Calculated properties

At the r2SCAN meta-GGA level, Zr3Ge2 (space group #127) shows a mean imaginary part of the interband dielectric function from 800 to 2500 nm of 29.